Mn2Fe2PdNi5 [Pmmm, orthorhombic] by BEEF-vdW => cell volume (10 atoms) 123.1 Å³
KTh2V3O12 [C2/c, monoclinic] by r²SCAN => volume of the conventional unit cell (72 atoms) 1052 Å³, volume per atom 14.61 Å³
Co3Ru6Ga7 [P4/mmm] by PBE => volume of the unit cell 213.6 Å³, number of atoms in the cell 16
LuSc5N6 [P-3m1, trigonal] by r²SCAN+SOC => volume of the conventional unit cell (Z = 1) 140.2 Å³, volume per atom 11.68 Å³
Pb2TeS [P4/mmm, tetragonal] by WC => cell volume V 119.7 Å³, number of formula units Z 1
bismuth antimonide [R3m, rhombohedral] by PBEsol => unit-cell volume (hexagonal axes, 6 atoms) 194.2 Å³, volume per atom 32.36 Å³
Hf4CuN2S [P-6m2, hexagonal] by r²SCAN => unit-cell volume 116.5 Å³, number of formula units Z 1
MgLaZn2Cd [I-4m2, tetragonal] by LDA => unit cell volume (10 atoms) 211.8 Å³
MnTaO3 [R-3, rhombohedral] by r²SCAN => conventional cell volume (hexagonal axes) 347.7 Å³, number of formula units Z 6, volume per atom 11.59 Å³
Li2IBr [P4/nmm, tetragonal] by r²SCAN+D4 => unit cell volume 191.0 Å³, number of atoms in the cell 8
MoSiC2 [P63mc] by PBE => cell volume 93.89 Å³, number of atoms in the cell 8
AlB5N5P [P3m1, trigonal] by r²SCAN+D3(BJ) => unit-cell volume (Z = 1) 123.7 Å³
Mg2TaCu [I4/mmm, tetragonal] by r²SCAN => conventional cell volume 274.4 Å³, number of formula units Z 4
BaCa3Pb8 [R32, rhombohedral] by PET-MAD-S 1.6 (machine-learned potential) => unit cell volume (hexagonal axes) 1340 Å³, number of atoms in the cell 36
ReO3-type scandium fluoride by r²SCAN => unit cell volume 65.88 Å³, number of formula units Z 1
SmCo4B [P6/mmm, hexagonal] by r²SCAN => cell volume V (Z = 2) 150.5 Å³
copper germanium sulfide [Imm2, orthorhombic] by r²SCAN => volume of the conventional unit cell 219.4 Å³, number of atoms in the cell 12
KLa(CO3)2 [Pmc2_1, orthorhombic] by PBE => unit-cell volume 284.2 Å³, number of formula units Z 2
Ti2NbPd8 [C2/m] by PBEsol => cell volume 326.5 Å³, number of atoms in the cell 22
CSi3 [Pmmn] by GFN1-xTB (tight binding) => volume of the conventional unit cell 128.5 Å³, number of atoms in the cell 8
Ni2AlZr2N5 [C2/m, monoclinic] by r²SCAN => conventional cell volume (Z = 2) 206.6 Å³
Ta2VO6 [P4_2/mnm, tetragonal] by PBE => unit cell volume (18 atoms) 211.3 Å³
Rb2MnCl4 [I4/mmm] by LDA (remark: not the ground state) => cell volume 373.2 Å³, number of atoms in the cell 14, volume per atom 26.65 Å³
CrMo2Si2C5 [P3m1] by SevenNet-l3i5 (machine-learned potential) (remark: doubtful: it relaxed to a cell whose proportions differ from the given one's by over 8%) => cell volume (10 atoms) 114.0 Å³